SrCaThTe₄ (space group P2/m, No. 10) / r2SCAN+rVV10 / bulk modulus K: 27 GPa
T′-La₂PdO₄ / r²SCAN / bulk modulus K: 139 GPa
Co8Cu (space group I4/mmm) / PET-OMat-S (machine-learned potential) / bulk modulus K: 174 GPa
Ba₄Si₄O₁₁ (space group P2₁, No. 4) / r²SCAN / bulk modulus K: 62 GPa
Ba₃Sr₃P₃I₂Cl (space group Cm, No. 8) / PET-OMat-S (machine-learned potential) / bulk modulus K: 26 GPa
CsRb₂LuI₆ (space group R3, No. 146) / SOGGA / bulk modulus K: 9 GPa
Sc₃BiSeS₅ (space group P2₁/m, No. 11) / PET-OMat-S (machine-learned potential) / bulk modulus K: 67 GPa
SrZrN₂ (space group P4/nmm, No. 129) / r²SCAN / bulk modulus K: 116 GPa